Simulation summary

[r2SCAN+rVV10] Na5InC12(BH4)2 (#11): unit cell volume (Z = 2) = 641.2 Å³
[r2SCAN] PtNb2 (#140): unit cell volume (Z = 4) = 212.6 Å³